1. Ga3AlP2As2 (Fmm2): r²SCAN volume of the conventional unit cell (32 atoms) 688.7 Å³
2. monoclinic Li<sub>4</sub>S<sub>3</sub>OH<sub>4</sub> (Pm): AM05 unit cell volume 164.3 Å³, number of atoms in the cell 12
3. tetragonal Nb<sub>2</sub>VW intermetallic (P4/mmm): HSE06 unit cell volume (Z = 1) 64.59 Å³, volume per atom 16.15 Å³
4. tetragonal YPd<sub>5</sub>Sn intermetallic (P4/mmm): PET-OMAD-S (machine-learned potential) cell volume 123.1 Å³, number of formula units Z 1
5. monoclinic yttrium tin germanide Y<sub>4</sub>Sn<sub>5</sub>Ge (C2/m): PBEsol cell volume V 511.8 Å³, number of formula units Z 2, volume per atom 25.59 Å³
6. orthorhombic HgZn<sub>3</sub>S<sub>2</sub>Se<sub>2</sub> (Pmm2): PET-MAD-S 1.6 (machine-learned potential) cell volume 181.3 Å³, number of formula units Z 1
7. RuNiSr4O8 (Cmmm): r2SCAN+U unit-cell volume (28 atoms) 376.3 Å³
8. vacancy-ordered double perovskite cesium hexachloroplumbate(IV): PET-OMAD-S+D3(BJ) (machine-learned potential) conventional cell volume 1040 Å³, number of atoms in the cell 36
9. rhombohedral magnesium tin oxide Mg<sub>2</sub>Sn<sub>3</sub>O<sub>5</sub> (R3m): PBEsol unit-cell volume (hexagonal axes, 30 atoms) 455.1 Å³, volume per atom 15.17 Å³
10. monoclinic BaAgI<sub>2</sub>Br (C2): r²SCAN unit cell volume 787.5 Å³, number of formula units Z 4
11. rhombohedral AlPN<sub>2</sub> (R3m): LDA cell volume (hexagonal axes) 121.3 Å³, number of formula units Z 3
12. permingeatite (Cu<sub>3</sub>SbSe<sub>4</sub>): r²SCAN cell volume 361.3 Å³, number of atoms in the cell 16, volume per atom 22.58 Å³
13. tetragonal zinc tin selenide Zn<sub>2</sub>SnSe<sub>4</sub> (I-4): r²SCAN volume of the unit cell 359.0 Å³, number of formula units Z 2, volume per atom 25.64 Å³
14. monoclinic Ga<sub>2</sub>S<sub>2</sub>Se (Cc): PET-OMat-S (machine-learned potential) conventional cell volume (Z = 4) 487.7 Å³
15. trigonal RhAgCuAl<sub>5</sub> intermetallic (P3m1): r²SCAN unit cell volume 123.5 Å³, number of formula units Z 1
16. orthorhombic CdIn<sub>4</sub>As<sub>4</sub>Se (Pmn2<sub>1</sub>): r²SCAN volume of the unit cell (Z = 2) 570.6 Å³, volume per atom 28.53 Å³
17. orthorhombic SrNiAuZn<sub>2</sub> intermetallic (Cmcm): BLYP unit cell volume 416.7 Å³, number of atoms in the cell 20
18. monoclinic Cu<sub>2</sub>Al<sub>2</sub>SeTe<sub>3</sub> (Cm): MACE-MPA-0 (machine-learned potential) unit-cell volume 857.2 Å³, number of atoms in the cell 32, volume per atom 26.79 Å³
19. tetragonal lithium bismuth sulfide Li<sub>3</sub>BiS<sub>3</sub> (P4/nmm): r2SCAN+rVV10 unit cell volume (14 atoms) 273.1 Å³
20. cubic Cu<sub>3</sub>IrZn<sub>8</sub> intermetallic (Pm-3m): HSE06 unit-cell volume (Z = 1) 198.7 Å³, volume per atom 16.56 Å³
21. orthorhombic Pb<sub>4</sub>SSe<sub>3</sub> (Pmmm): r²SCAN unit cell volume 230.2 Å³, number of formula units Z 1
22. cubic LiYAuAl intermetallic (F-43m): MACE-MPA-0 (machine-learned potential) unit cell volume (16 atoms) 303.5 Å³, volume per atom 18.97 Å³
23. TiTa4Se2S6 (P63/mmc): r2SCAN+rVV10 volume of the conventional unit cell (Z = 2) 478.4 Å³
24. orthorhombic KTlInTaSe<sub>4</sub> (I222): WC volume of the conventional unit cell 475.1 Å³, number of formula units Z 2